Task: estimate the r²SCAN+U result for Rb$_2$MnPdF$_6$ (P4/mmm).
Answer: magnetic moment per formula unit 0.00 μB

Q: What does r²SCAN+rVV10 give for BaAg$_2$(O$_2$)Br$_2$ (I4/mmm)?
A: The net moment per formula unit is 0.00 μB.

Task: estimate the DFT-PBEsol result for LiYSi (P6$_3$/mmc).
Answer: magnetic moment 0.00 μB/formula unit

Q: What does DFT-r2SCAN give for Ti$_3$WMo$_2$B$_4$ (Amm2)?
A: The total magnetic moment is 0.00 μB/formula unit.

Q: What does HSE06+D3 give for rhombohedral titanium trifluoride (R-3c)?
A: The magnetic moment is 1.0 μB per formula unit.

Task: estimate the DFT-r2SCAN result for KAuSn (C2/m).
Answer: net moment 0.00 μB/formula unit

Q: What does r²SCAN+U give for Cs$_2$CuPu$_3$O$_{12}$ (P-1)?
A: The net magnetic moment is 5.00 μB per formula unit.

Q: What does DFT-r2SCAN give for TaNbO5 (P-1)?
A: The total magnetic moment per formula unit is 0.00 μB.

Task: estimate the DFT-r2SCAN result for Li2UCl6 (P-31m, No. 162) (remark: the magnetic order is undecided).
Answer: net moment 2.00 μB/formula unit

Q: What does DFT-r2SCAN give for CoNiMo$_2$O$_8$ (C2/m) (remark: another spin order may be lower)?
A: The magnetic moment per formula unit is 4.99 μB.

Task: estimate the DFT-r2SCAN result for MgBe$_3$Si$_4$N$_8$ (P2$_1$).
Answer: magnetic moment 0.00 μB per formula unit

Task: estimate the DFT-r2SCAN result for Zn$_5$Al (Cmmm).
Answer: magnetic moment 0.00 μB per formula unit

Q: What does DFT-HSE06 give for TiSiCSn (R3m) (remark: another spin order may be lower)?
A: The net moment per formula unit is 1.89 μB.

Task: estimate the DFT-r2SCAN result for W$_{15}$PtC$_{16}$ (Fmm2).
Answer: net moment per formula unit 0.00 μB

Q: What does r²SCAN+U give for CrGeIrO6 (P42nm)?
A: The net magnetic moment is 1.00 μB/formula unit.

Q: What does DFT-r2SCAN give for Mg$_3$Se$_2$S (P-3m1)?
A: The magnetic moment per formula unit is 0.00 μB.

Task: estimate the WC result for MnFe$_2$Ni$_9$ (P-3m1).
Answer: total spin moment 14.23 μB/formula unit

Q: What does r²SCAN+rVV10 give for cesium tungstate (C2)?
A: The total magnetic moment is 0.00 μB/formula unit.

Task: estimate the DFT-r2SCAN result for BaAgPO$_4$ (Pnma).
Answer: magnetic moment 0.00 μB/formula unit

Task: estimate the r²SCAN+D4 result for zirconium dichloride (P3m1).
Answer: magnetic moment 0.00 μB/formula unit

Q: What does DFT-r2SCAN give for LuZr2N2 (R-3m)?
A: The magnetic moment is 0.37 μB per formula unit.

Task: estimate the DFT-HSE06 result for lanthanum niobate (P2$_1$/c).
Answer: magnetic moment per formula unit 0.00 μB

Q: What does r²SCAN+rVV10 give for CdC4N2H10Cl4F6 (C2/c)?
A: The total magnetic moment is 0.00 μB/formula unit.

Q: What does BLYP give for B2 ZrIr?
A: The magnetic moment is 0.00 μB per formula unit.

Task: estimate the PBE0 result for Rb2MgHgF6 (Fm-3m).
Answer: net magnetic moment 0.00 μB per formula unit

Q: What does DFT-r2SCAN give for MnFe3Co2Si2 (R3m)?
A: The total magnetic moment per formula unit is 9.10 μB.

Task: estimate the r²SCAN+rVV10 result for RbK2As7 (P1).
Answer: magnetic moment 0.00 μB per formula unit

Task: estimate the r²SCAN+rVV10 result for Rb2GdLuO4 (P2/m).
Answer: magnetic moment 0.00 μB per formula unit

Q: What does DFT-r2SCAN give for TiIr (Pm-3m)?
A: The total magnetic moment is 0.71 μB/formula unit.

Q: What does r²SCAN+U give for CuBe$_2$CoO$_4$ (R-3m)?
A: The total spin moment is 0.00 μB per formula unit.

Q: What does DFT-r2SCAN give for La$_2$RhSi (Amm2)?
A: The total spin moment per formula unit is 0.00 μB.

Q: What does DFT-PBE give for CaLa$_2$MgAl$_2$ (P-3m1)?
A: The total magnetic moment is 0.00 μB per formula unit.